Calculated properties

Crystal, Theory, Result
Pm-3m SrTiO3(100) on P212121 As2O5(100), r²SCAN+rVV10, shortest distance across 1.73 Å
"Imm2 Cu2GeTe3(010) on Fm-3m PbSe(100), fit 3", r²SCAN+rVV10, shortest distance across 2.50 Å; interface dipole 0.440 eV
tetragonal Sr2TiO4(001) with a cubic VN(100) overlayer, r²SCAN+rVV10, shortest distance across 1.84 Å; interface dipole 2.20 eV
P4/nmm ZrSiSe(001) on Fm-3m NiO(100), r²SCAN+rVV10, shortest distance across 3.01 Å; interface dipole 0.22 eV
trigonal SnS2(0001) with a SiO2(101) [I-42d] overlayer, r²SCAN+rVV10, shortest distance across 1.63 Å
P4/mmm BaNb4O6(001) on P42/mnm MgF2(100), r²SCAN+rVV10, shortest distance across 1.99 Å; interface dipole -2.71 eV
cubic SrZrO3(100) with a cubic TiIr3(100) overlayer, r²SCAN+rVV10, shortest distance across 2.06 Å; interface dipole 2.95 eV
rhombohedral CuAlO2(01-12) with a rhombohedral PdCoO2(01-12) overlayer, r²SCAN+rVV10, shortest distance across 1.87 Å; interface dipole 0.606 eV
trigonal SrZn2P2(10-11) with a hexagonal WC(10-10) overlayer, r²SCAN+rVV10, shortest distance across 2.34 Å; interface dipole 1.68 eV
perovskite YScO3(100) with a 413 MAX phase AlTi4N3(0001) overlayer, r²SCAN+rVV10, shortest distance across 1.97 Å; interface dipole 2.43 eV
X1-La2SiO5(100) with a cubic MgAg(100) overlayer, r²SCAN+rVV10, shortest distance across 2.02 Å; interface dipole 2.26 eV
Fm-3m Ir(110) on P-3m1 La2O3(0001), r²SCAN+rVV10, shortest distance across 2.06 Å; interface dipole 1.23 eV
"tetragonal AlInP2(001) [zincblende (100)] with a cubic ZnGa2O4(100) overlayer, fit 3", r²SCAN+rVV10, shortest distance across 2.19 Å
Pnma Co2Si(100) on Ia-3 In2O3(100), r²SCAN+rVV10, shortest distance across 1.77 Å
orthorhombic Na2PtO2(011) with an orthorhombic PtSi(100) overlayer, r²SCAN+rVV10, shortest distance across 1.71 Å; interface dipole 3.55 eV
P63/mmc Sr(10-11) on Fm-3m CaO(100), r²SCAN+rVV10, shortest distance across 2.58 Å; interface dipole 1.79 eV
rhombohedral CaSnF6(11-20) with a fcc Cu(100) overlayer, r²SCAN+rVV10, shortest distance across 2.08 Å; interface dipole 0.809 eV
"F-43m CdSe(100) on F-43m InAs(100), fit 3", r²SCAN+rVV10, shortest distance across 2.59 Å
rhombohedral B(10-11) with a zinc-blende AlSb(111)B overlayer, r²SCAN+rVV10, shortest distance across 2.06 Å; interface dipole -0.506 eV
wurtzite-stannite Cu2MgSiSe4(110) with an orthorhombic CaAg(010) overlayer, r²SCAN+rVV10, shortest distance across 2.50 Å; interface dipole -1.04 eV
Fd-3m ScNi2(100) on P-421m BaS3(001), r²SCAN+rVV10, shortest distance across 2.32 Å; interface dipole -1.01 eV
tetragonal CuBSe2(110) with a hexagonal NbSe2(0001) overlayer, r²SCAN+rVV10, shortest distance across 3.33 Å; interface dipole 0.70 eV
tetragonal K2PdCl4(001) with a B2 TiRe(100) overlayer, r²SCAN+rVV10, shortest distance across 2.42 Å; interface dipole 2.09 eV
rhombohedral NaLuS2(10-14) with a fcc Ac(100) overlayer, r²SCAN+rVV10, shortest distance across 3.02 Å; interface dipole -0.181 eV
orthorhombic BaTiO3(010) with a bcc Nb(110) overlayer, r²SCAN+rVV10, shortest distance across 2.10 Å; interface dipole 1.11 eV
orthorhombic InGaN2(010) [wurtzite (10-10)] with a hexagonal C(0001) overlayer, r²SCAN+rVV10, shortest distance across 3.11 Å; interface dipole -0.74 eV
ilmenite-type CaSnO3(10-14) with a rhombohedral LaCuO3(01-12) overlayer, r²SCAN+rVV10, shortest distance across 2.10 Å; interface dipole -2.17 eV
Fm-3m PbSe(100) on Imma Zn2SnO4(001) [spinel (100)], r²SCAN+rVV10, shortest distance across 2.38 Å
rhombohedral BaSiF6(10-10) with a cubic LaSe(100) overlayer, r²SCAN+rVV10, shortest distance across 2.67 Å; interface dipole 0.06 eV
chalcopyrite-type CuPN2(101) with a rutile RuO2(110) overlayer, r²SCAN+rVV10, shortest distance across 1.41 Å; interface dipole 0.449 eV
cubic Sc2O3(110) with a cubic Ni3Ge(110) overlayer, r²SCAN+rVV10, shortest distance across 1.86 Å; interface dipole 1.58 eV
Ima2 Sr2In2O5(100) on Fm-3m NaBr(100), r²SCAN+rVV10, shortest distance across 2.21 Å